At the AM05 level, Mg$_4$RbSb$_3$ (P4/mmm) (uniaxial strain ε = -1% along [001]) shows a calculated energy band gap of 0.77 eV.
At the r2SCAN+rVV10 level, C$_{16}$H$_{36}$Ag$_2$N$_8$O$_8$ (P$\bar{1}$) shows a bulk elastic modulus of 18 GPa.
At the r2SCAN with HSE06 band edges level, Co on Ni's site in 2H-BaNiO3 (P63/mmc) (in the growth that favours it most) shows a midgap formation energy of 0.06 eV.
According to DFT-r2SCAN, SrAl3 (P63/mmc) has an average atomic basin volume of strontium from Bader analysis of 19.5 Å^3 and an average atomic basin volume of aluminum from Bader analysis of 22.8 Å^3.
According to DFT-HSE06, chalcopyrite AlGaP$_2$(1 1 0) surface (outermost layer AlGaP2, subsurface AlGaP2, from the bulk band edges) has a surface ionisation energy of 5.99 eV.
According to DFT-PBEsol, As$_4$Ga$_4$HgSe (R3m) (uniaxial strain ε = +1.2% along [1$\bar{1}$00]) has an energy difference ΔE with respect to the unstrained lattice of 0.896 meV/atom and a uniaxial stress (+ tensile, − compressive) of 1.086 GPa.
At the HSE06 with spin–orbit coupling level, electrons in Ag2CdSnSeS3 (Cm) shows a peak thermoelectric power factor per relaxation time at 300 K of 1.5 ×10¹⁰ W/(m K² s), a peak thermoelectric power factor per relaxation time at 600 K of 4.2 ×10¹⁰ W/(m K² s) and a peak thermoelectric power factor per relaxation time at 900 K of 7.4 ×10¹⁰ W/(m K² s).
At the DFT-r2SCAN level, Ni$_6$PdPt$_{12}$ (R$\bar{3}$) shows a number of 3d electrons per nickel atom in filled states of 8.7, a Ni 3d-band center vs. E$_F$ (occupied states) of -2.15 eV, a number of 4d electrons per palladium atom in filled states of 9.2, a Pd 4d-band center vs. E$_F$ (occupied states) of -3.15 eV, a number of 5d electrons per platinum atom in filled states of 9.0 and a Pt 5d-band center vs. E$_F$ (occupied states) of -3.55 eV.
According to DFT-r2SCAN, half-Heusler IrSbTi (remark: signs depend on the cell's orientation) has an ionic contribution to the electro-optic coefficient r$_{41}$ of -0.97 pm/V.
According to r2SCAN with HSE06 band edges, Li$_{Al}$ in AlLi$_5$O$_4$ (Pbca) (defect formation energy minimized over growth conditions) (remark: further charges may be stable) has a midgap formation energy of 0.78 eV.
At the DFT-r2SCAN level, AlV$_2$W$_2$ (C2/m) shows a V 3d PDOS at E$_F$ (states/eV/V atom) of 0.91, a W 5d PDOS at E$_F$ (states/eV/W atom) of 0.30 and an Al 3p PDOS at E$_F$ (states/eV/Al atom) of 0.13.
At the DFT-r2SCAN level, Lu$_2$Pt (Pnma) shows a ratio of absorption cross-section to particle volume for a small sphere suspended in water at wavelengths of 400 to 700 nm of 20 μm²/μm³ and a ratio of absorption cross-section to particle volume for a small sphere suspended in water at wavelengths of 700 to 1350 nm of 7.8 μm²/μm³.